Calculated properties

rhombohedral BiAlO3 (R3m, no. 160) by GGA-PBEsol -> volume of the conventional unit cell (hexagonal axes) 166.5 Å³, number of atoms in the cell 15
hexagonal LuCoGe (P-62m, no. 189) by r2SCAN meta-GGA -> unit cell volume (Z = 3) 153.2 Å³, volume per atom 17.02 Å³
hexagonal Mg7In4 (P-6m2, no. 187) by r2SCAN meta-GGA -> unit cell volume (11 atoms) 257.4 Å³, volume per atom 23.40 Å³
Ca2SnN (Cmcm) by r2SCAN meta-GGA -> volume of the conventional unit cell (Z = 4) 346.9 Å³
CrB-type niobium monoboride (Cmcm, no. 63) by GGA-PBE -> cell volume (Z = 4) 91.64 Å³
CdI2-type GeI2 (P-3m1) by r2SCAN+rVV10 -> conventional cell volume (Z = 1) 106.5 Å³, volume per atom 35.49 Å³
orthorhombic Co(H2PO2)Cl·H2O (Pbca, no. 61) by r2SCAN+U+rVV10 -> unit cell volume 893.6 Å³, number of atoms in the cell 80
tetragonal Sc6InGa (P4/mmm, no. 123) by r2SCAN meta-GGA -> unit cell volume 177.2 Å³, number of formula units Z 1
Y2MgHfO6 (R3) by r2SCAN meta-GGA -> volume of the conventional unit cell (hexagonal axes) 380.7 Å³, number of formula units Z 3
tetragonal GdNb2Mo2H5 (I4/mmm, no. 139) by r2SCAN meta-GGA -> conventional cell volume 216.6 Å³, number of atoms in the cell 20
rhombohedral ScInS2 (R-3m, no. 166) by HSE06 hybrid DFT -> conventional cell volume (hexagonal axes) 273.2 Å³, number of formula units Z 3
PrAgAs2 (Pnma) by r2SCAN meta-GGA -> volume of the unit cell (16 atoms) 356.3 Å³
Heusler Ni2ZnGe by r2SCAN meta-GGA -> unit cell volume 188.8 Å³, number of atoms in the cell 16, volume per atom 11.80 Å³
orthorhombic Ni2AgSn (Ama2, no. 40) by GGA-PBEsol -> unit cell volume (Z = 4) 228.4 Å³
Mg4Ta2Pd3Pt3 (P4/mmm) by r2SCAN+rVV10 -> cell volume V 186.8 Å³, number of formula units Z 1
irarsite (IrAsS) (P213) by r2SCAN+rVV10 -> volume of the conventional unit cell (12 atoms) 194.5 Å³
rock-salt scandium antimonide (Fm-3m, no. 225) by r2SCAN+rVV10 -> unit cell volume 202.4 Å³, number of formula units Z 4
orthorhombic NaAcPb2SeS3 (Immm, no. 71) by r2SCAN meta-GGA -> cell volume V 443.0 Å³, number of atoms in the cell 16, volume per atom 27.69 Å³
Sc4Ni3Ir (Pmmm) by r2SCAN meta-GGA -> unit cell volume (8 atoms) 127.1 Å³
monoclinic Sr4Pt2Bi5 (P2/m, no. 10) by r2SCAN+rVV10 -> cell volume 340.9 Å³, number of atoms in the cell 11
EuCu6Al6 (C2/m) by PBE+U -> volume of the unit cell 392.3 Å³, number of atoms in the cell 26, volume per atom 15.09 Å³
orthorhombic Sc3CoAg2 (Cmmm, no. 65) by SevenNet-0 (machine-learned potential) -> cell volume V (24 atoms) 449.5 Å³, volume per atom 18.73 Å³
hexagonal CuAl5 (P-62m, no. 189) by GGA-PBEsol -> volume of the unit cell 91.84 Å³, number of formula units Z 1
tetragonal AgAu5P (P4/mmm, no. 123) by OFR2 -> conventional cell volume (7 atoms) 122.8 Å³, volume per atom 17.55 Å³